Computed values

At the r²SCAN level, an electron trapped by its own lattice distortion in scheelite lutetium niobate shows a trapping energy of 0.67 eV, an E_c − E_t of 1.54 eV, a lattice distortion energy of 0.87 eV and a migration barrier of 0.25 eV.